Computed values

| Compound | Space group | Theory | Result |
|---|---|---|---|
| PdBa2H2S10O34 | P-1 | DFT (r2SCAN) | electron DOS effective mass 19 mₑ; effective density of states at the conduction band edge at 300 K 2e+21 cm^-3; spacing of the two lowest CBs 3.07 eV; m_h* (DOS) 18 mₑ; effective density of states in the valence band at 300 K 1.9e+21 cm^-3; energy separation between the two highest valence bands 0.36 eV |
| NpCs2Se3 | C2/m | r2SCAN+rVV10 | electron DOS effective mass 9.3 mₑ; effective density of states at the conduction band edge at 300 K 7.2e+20 cm^-3; separation between the lowest conduction band and the next one of the same spin 0.00 eV; m_h* 5.1 mₑ; m_h* (DOS) 6.1 mₑ; effective density of states in the valence band at 300 K 3.8e+20 cm^-3 |
| HfNa2GeSe4 | P2/m | DFT (r2SCAN) | electron DOS effective mass 1.7 mₑ; effective density of states at the conduction band edge at 300 K 5.4e+19 cm^-3; spacing of the two lowest CBs 1.32 eV; m_h* 0.59 mₑ; m_h* (DOS) 1.1 mₑ; effective density of states in the valence band at 300 K 2.8e+19 cm^-3 |
| HfMnLiS4 | Imma | DFT (r2SCAN) | electron DOS effective mass 1.3 mₑ; effective density of states at the conduction band edge at 300 K 3.7e+19 cm^-3; separation between the lowest conduction band and the next one of the same spin 1.38 eV; m_h* 1.5 mₑ; m_h* (DOS) 6.1 mₑ; effective density of states in the valence band at 300 K 3.8e+20 cm^-3 |
| Pd2ZnK2O6 | C2/m | DFT (r2SCAN) | electron DOS effective mass 4.0 mₑ; effective density of states at the conduction band edge at 300 K 2e+20 cm^-3; spacing of the two lowest CBs 0.35 eV; m_h* 5.3 mₑ; m_h* (DOS) 10 mₑ; effective density of states in the valence band at 300 K 8.3e+20 cm^-3 |
| LiAgPu2Se4 | P2/m | DFT (r2SCAN) | electron DOS effective mass 11 mₑ; effective density of states at the conduction band edge at 300 K 9.2e+20 cm^-3; separation between the lowest conduction band and the next one of the same spin 0.00 eV; opposite-spin CB edge relative to the overall CB minimum 1.41 eV; m_h* 0.42 mₑ; m_h* (DOS) 0.66 mₑ |
| C4H2ClN3O2 | Pna21 | r2SCAN+rVV10 | electron DOS effective mass 9.2 mₑ; effective density of states at the conduction band edge at 300 K 7e+20 cm^-3; spacing of the two lowest CBs 0.00 eV; m_h* 8.5 mₑ; m_h* (DOS) 10 mₑ; effective density of states in the valence band at 300 K 8.4e+20 cm^-3 |
| FrCl4 | P1 | r2SCAN+rVV10 | electron DOS effective mass 5.9 mₑ; effective density of states at the conduction band edge at 300 K 3.6e+20 cm^-3; spacing of the two lowest CBs 0.23 eV; m_h* 1.2 mₑ; m_h* (DOS) 7.3 mₑ; effective density of states in the valence band at 300 K 5e+20 cm^-3 |
| In2MgBa2As4 | C2/m | r2SCAN+rVV10 | electron DOS effective mass 0.56 mₑ; effective density of states at the conduction band edge at 300 K 1e+19 cm^-3; spacing of the two lowest CBs 0.53 eV; m_h* 0.56 mₑ; m_h* (DOS) 2.6 mₑ; effective density of states in the valence band at 300 K 1.1e+20 cm^-3 |
| Ba2Bi2O2S3 | C2/m | r2SCAN+rVV10 | electron DOS effective mass 1.3 mₑ; effective density of states at the conduction band edge at 300 K 3.8e+19 cm^-3; spacing of the two lowest CBs 0.88 eV; m_h* 0.73 mₑ; m_h* (DOS) 0.91 mₑ; effective density of states in the valence band at 300 K 2.2e+19 cm^-3 |
| W3MoSe4S4 | P-6m2 | r2SCAN+rVV10 | electron DOS effective mass 1.5 mₑ; effective density of states at the conduction band edge at 300 K 4.7e+19 cm^-3; spacing of the two lowest CBs 0.00 eV; m_h* 0.91 mₑ; m_h* (DOS) 0.82 mₑ; effective density of states in the valence band at 300 K 1.9e+19 cm^-3 |
| GaK6P5 | Pmmn | r2SCAN+rVV10 | electron DOS effective mass 0.46 mₑ; effective density of states at the conduction band edge at 300 K 7.8e+18 cm^-3; spacing of the two lowest CBs 0.00 eV; m_h* 1.4 mₑ; m_h* (DOS) 2.4 mₑ; effective density of states in the valence band at 300 K 9.1e+19 cm^-3 |
| C20H14F2O3 | P-1 | r2SCAN+rVV10 | electron DOS effective mass 14 mₑ; effective density of states at the conduction band edge at 300 K 1.3e+21 cm^-3; spacing of the two lowest CBs 0.14 eV; m_h* 21 mₑ; m_h* (DOS) 10 mₑ; effective density of states in the valence band at 300 K 8.3e+20 cm^-3 |
| Ag4O2N2S | Pna21 | DFT (r2SCAN) | electron DOS effective mass 0.56 mₑ; effective density of states at the conduction band edge at 300 K 1.1e+19 cm^-3; spacing of the two lowest CBs 0.76 eV; m_h* 1.1 mₑ; m_h* (DOS) 1.1 mₑ; effective density of states in the valence band at 300 K 3e+19 cm^-3 |
| HgKRbF6 | P3m1 | DFT (r2SCAN) | electron DOS effective mass 11 mₑ; effective density of states at the conduction band edge at 300 K 9.1e+20 cm^-3; separation between the lowest conduction band and the next one of the same spin 0.06 eV; m_h* 6.6 mₑ; m_h* (DOS) 11 mₑ; effective density of states in the valence band at 300 K 9.3e+20 cm^-3 |
| AgSbF4 | I41md | DFT (r2SCAN) | electron DOS effective mass 6.6 mₑ; effective density of states at the conduction band edge at 300 K 4.3e+20 cm^-3; spacing of the two lowest CBs 0.20 eV; m_h* 0.66 mₑ; m_h* (DOS) 0.93 mₑ; effective density of states in the valence band at 300 K 2.2e+19 cm^-3 |
| C6H10O6 | C2 | r2SCAN+rVV10 | electron DOS effective mass 14 mₑ; effective density of states at the conduction band edge at 300 K 1.3e+21 cm^-3; spacing of the two lowest CBs 0.60 eV; m_h* 4.4 mₑ; m_h* (DOS) 10 mₑ; effective density of states in the valence band at 300 K 7.9e+20 cm^-3 |
| SrAlPuO6 | P-31c | DFT (r2SCAN) | electron DOS effective mass 17 mₑ; effective density of states at the conduction band edge at 300 K 1.7e+21 cm^-3; separation between the lowest conduction band and the next one of the same spin 0.00 eV; opposite-spin CB edge relative to the overall CB minimum 0.22 eV; m_h* 3.0 mₑ; m_h* (DOS) 1.9 mₑ |
| Ba2SrWO6 | C2/m | DFT (r2SCAN) | electron DOS effective mass 1.1 mₑ; effective density of states at the conduction band edge at 300 K 2.7e+19 cm^-3; spacing of the two lowest CBs 0.82 eV; m_h* 3.4 mₑ; m_h* (DOS) 3.9 mₑ; effective density of states in the valence band at 300 K 1.9e+20 cm^-3 |
| C4H4N8 | P21/c | r2SCAN+rVV10 | electron DOS effective mass 8.3 mₑ; effective density of states at the conduction band edge at 300 K 6e+20 cm^-3; spacing of the two lowest CBs 0.00 eV; m_h* 6.5 mₑ; m_h* (DOS) 11 mₑ; effective density of states in the valence band at 300 K 8.6e+20 cm^-3 |
| manganese thiogallate | P-42m | DFT (r2SCAN) | electron DOS effective mass 0.32 mₑ; effective density of states at the conduction band edge at 300 K 4.5e+18 cm^-3; separation between the lowest conduction band and the next one of the same spin 0.08 eV; m_h* 1.0 mₑ; m_h* (DOS) 3.7 mₑ; effective density of states in the valence band at 300 K 1.8e+20 cm^-3 |
| VNb2Ra3O9 | P-3m1 | r2SCAN+U | electron DOS effective mass 3.3 mₑ; effective density of states at the conduction band edge at 300 K 1.5e+20 cm^-3; separation between the lowest conduction band and the next one of the same spin 0.03 eV; m_h* 2.5 mₑ; m_h* (DOS) 5.6 mₑ; effective density of states in the valence band at 300 K 3.4e+20 cm^-3 |
| VSrKSe4 | P21/m | r2SCAN+rVV10 | electron DOS effective mass 1.9 mₑ; effective density of states at the conduction band edge at 300 K 6.4e+19 cm^-3; spacing of the two lowest CBs 0.17 eV; m_h* 0.95 mₑ; m_h* (DOS) 2.8 mₑ; effective density of states in the valence band at 300 K 1.2e+20 cm^-3 |
| AlBa2SbO6 | Fm-3m | DFT (r2SCAN) | electron DOS effective mass 0.28 mₑ; effective density of states at the conduction band edge at 300 K 3.7e+18 cm^-3; spacing of the two lowest CBs 3.45 eV; m_h* 1.8 mₑ; m_h* (DOS) 6.2 mₑ; effective density of states in the valence band at 300 K 3.9e+20 cm^-3 |
| HfAu2Te3 | C2/m | r2SCAN+rVV10 | electron DOS effective mass 1.7 mₑ; effective density of states at the conduction band edge at 300 K 5.7e+19 cm^-3; spacing of the two lowest CBs 0.17 eV; m_h* 0.46 mₑ; m_h* (DOS) 0.80 mₑ; effective density of states in the valence band at 300 K 1.8e+19 cm^-3 |
| PuRa2N3 | Cmcm | DFT (r2SCAN) | electron DOS effective mass 0.92 mₑ; effective density of states at the conduction band edge at 300 K 2.2e+19 cm^-3; separation between the lowest conduction band and the next one of the same spin 0.00 eV; m_h* 1.2 mₑ; m_h* (DOS) 1.2 mₑ; effective density of states in the valence band at 300 K 3.5e+19 cm^-3 |
| HfCeCa2N4 | P2/m | DFT (r2SCAN) | electron DOS effective mass 0.90 mₑ; effective density of states at the conduction band edge at 300 K 2.1e+19 cm^-3; spacing of the two lowest CBs 0.04 eV; m_h* 0.68 mₑ; m_h* (DOS) 0.74 mₑ; effective density of states in the valence band at 300 K 1.6e+19 cm^-3 |
| MnV3P6O24 | P1 | r2SCAN+U | electron DOS effective mass 3.6 mₑ; effective density of states at the conduction band edge at 300 K 1.7e+20 cm^-3; separation between the lowest conduction band and the next one of the same spin 0.02 eV; opposite-spin CB edge relative to the overall CB minimum 0.16 eV; m_h* 43 mₑ; m_h* (DOS) 11 mₑ |
| ScBaTlF6 | P312 | DFT (r2SCAN) | electron DOS effective mass 1.4 mₑ; effective density of states at the conduction band edge at 300 K 4.1e+19 cm^-3; spacing of the two lowest CBs 1.10 eV; m_h* 9.1 mₑ; m_h* (DOS) 11 mₑ; effective density of states in the valence band at 300 K 8.7e+20 cm^-3 |
| Sn2Ag3Si3P6 | I-43m | DFT (r2SCAN) | electron DOS effective mass 0.98 mₑ; effective density of states at the conduction band edge at 300 K 2.4e+19 cm^-3; spacing of the two lowest CBs 0.09 eV; m_h* 0.72 mₑ; m_h* (DOS) 5.6 mₑ; effective density of states in the valence band at 300 K 3.3e+20 cm^-3 |
| monoclinic WNb12O33 | - | DFT (r2SCAN) | electron DOS effective mass 1.1 mₑ; effective density of states at the conduction band edge at 300 K 2.9e+19 cm^-3; spacing of the two lowest CBs 0.13 eV; m_h* 7.8 mₑ; m_h* (DOS) 7.2 mₑ; effective density of states in the valence band at 300 K 4.9e+20 cm^-3 |
| BaO10 | P4/mmm | r2SCAN+rVV10 | electron DOS effective mass 6.3 mₑ; effective density of states at the conduction band edge at 300 K 3.9e+20 cm^-3; separation between the lowest conduction band and the next one of the same spin 0.27 eV; m_h* 3.1 mₑ; m_h* (DOS) 4.1 mₑ; effective density of states in the valence band at 300 K 2.1e+20 cm^-3 |